Compound; Space group; Theory; Result
Li2CaBeF6; F222; r²SCAN0; "theoretical smallest direct band-gap energy E_g,dir 11.00 eV; ρ_calc 2.63 g/cm3"
wurtzite cobalt(II) oxide; P6₃mc, #186; r²SCAN+U+rVV10; theoretical smallest direct band-gap energy E_g,dir 1.26 eV